Simulation summary

TiPd2Zn3 (P4mm) by r2SCAN -> formation energy per atom -0.43 eV/atom
cubic Ga6 Sn1 Sr12 (#204) by r2SCAN -> N(EF) with SOC 0.61 per eV per atom
monoclinic Hf1 O8 Si2 Sn1 (#12) by PET-OMAD-S (machine-learned potential) -> compression modulus 244 GPa
cubic In5 S8 (#216) by r2SCAN -> electronic density of states at the Fermi level N(EF) 0.53 per eV per atom
tetragonal Ag3 Bi1 Te4 (#121) by r2SCAN -> min. optical phonon freq. at Γ (imag. as negative) 29.28 cm^-1
hexagonal CuS(0001)/fcc Ag(111) stack by r2SCAN+rVV10 -> separation work 1.41 J/m^2, shortest nearest-neighbor distance across the interface 2.58 angstrom, work function of CuS minus that of Ag 1.21 eV
two-layer PbAs2Te4 by r2SCAN+rVV10 (remark: this method failed a lab check: work of separation) -> interfacial work of separation 0.34 J/m^2
rhombohedral Ca1 O6 Sn1 Y2 (#146) by r2SCAN -> compression modulus 138 GPa
tetragonal Ba1 Mn1 Pr2 S5 (#140) by r2SCAN -> isochoric specific heat capacity (298 K) 0.331 J/(g K)
tetragonal Mg1 Se2 Zn1 (#122), terbium substituting for zinc (TbZn), in the growth that favours it most by r2SCAN+rVV10 with HSE06 band edges (remark: further charges may be stable) -> formation energy (EF = Eg/2) 1.01 eV
rhombohedral Ag2 Br6 Hg1 Pb1 (#146) by r2SCAN+rVV10 -> electron effective mass m* 1.30 m0
tetragonal Ca1 In5 Ru1 (#123), 99Ru Mössbauer spectrum by r2SCAN -> ruthenium isomer shift referenced to metallic ruthenium -0.57 mm/s, Ru quadrupole coupling constant 0.04 mm/s
tetragonal Au2 Mo1 Pd9 (#123) by r2SCAN -> compression modulus 185 GPa
TbZn3 (Pnma), (001) surface, ending in Tb over Zn by r2SCAN -> isotropic surface stress f (tensile positive) 0.6 N/m
Fm-3m PbF2(110) on Cmcm SnSe(010) by r2SCAN+rVV10 -> separation work 0.33 J/m^2, shortest nearest-neighbor distance across the interface 3.08 angstrom, interface dipole (ID) -0.16 eV
monoclinic Ca2 Mn1 O6 Sb1 (#12), neutral interstitial hydrogen atom (H_i), 40-atom cell by MS-PBEl (remark: not the ground state) -> total spin magnetic moment of the cell 17 μ_B, maximum site-projected spin moment 3.958 μ_B